Computed values

r²SCAN+rVV10 with HSE06 band edges run on stannite-type Ag2ZnSnS4 (001) grown on cubic LaAlO3 (100) finished: valence offset (film less substrate) = 1.45 eV, conduction offset (film less substrate) = -2.09 eV
r2SCAN run on Mn5Ru3 (#65) finished: log moment slope with log volume = 0.90, hydrostatic bulk modulus = 158 GPa